Compound; Space group; Method; Net moment [μB per formula unit]
GaLiTe2; #33; r²SCAN+rVV10; 0.00